First-principles data

Task: estimate the r2SCAN meta-GGA result for RbCaPt4 (space group Cmmm).
Answer: total magnetic moment per formula unit 0.00 μB

Task: estimate the r2SCAN meta-GGA result for LiBaN (space group P42/mmc, No. 131).
Answer: total magnetic moment 0.00 μB per formula unit

Task: estimate the r2SCAN meta-GGA result for SrMg3Ga (space group P21/m, No. 11).
Answer: total magnetization per formula unit 0.00 μB

Task: estimate the r2SCAN meta-GGA result for ZrMo3N3 (space group P4mm, No. 99) (remark: the magnetic order is undecided).
Answer: total magnetic moment 0.00 μB/formula unit

Q: What does r2SCAN meta-GGA give for FePd3Au2 (space group Cmmm)?
A: The magnetic moment per formula unit is 4.20 μB.

Task: estimate the r2SCAN meta-GGA result for Ba2MgAgZn2 (space group Ibam).
Answer: magnetic moment per formula unit 0.38 μB

Task: estimate the r2SCAN meta-GGA result for LiZrTiTaC2S2 (space group R-3m, No. 166).
Answer: net magnetic moment 0.00 μB/formula unit

Q: What does r2SCAN meta-GGA give for NaScPb (space group Pnma, No. 62)?
A: The magnetic moment is 0.00 μB per formula unit.